Calculated properties

formula; space group; functional; result
PdAl; R-3; r2SCAN; "electrons per atom (filled shells, Pd 4d) 9.3; band centre from the Fermi level (filled shells, Pd 4d) -4.29 eV; electrons per atom (filled shells, Al 3p) 2.1; band centre from the Fermi level (filled shells, Al 3p) -4.45 eV"
SrTa2O6; P-31m; r2SCAN; "electrons per atom (filled shells, Ta 5d) 2.3; band centre from the valence band top (filled shells, Ta 5d) -3.35 eV; electrons per atom (filled shells, O 2p) 4.9; band centre from the valence band top (filled shells, O 2p) -1.83 eV"